First-principles data

Within PET-OMAD-S (machine-learned potential), PdPtZn₁₀ in C2/m is found to have a shear sound speed (polycrystalline) of 2.080 km s⁻¹ and a ΘD (elastic) of 290.3 K.

Within r²SCAN, MgSr₂ in P4/mmm is found to have an intensity reflection coefficient at 450 nm of 58 %, an intensity reflection coefficient at 550 nm of 46 %, an intensity reflection coefficient at 633 nm of 65 % and an intensity reflection coefficient at 650 nm of 69 %.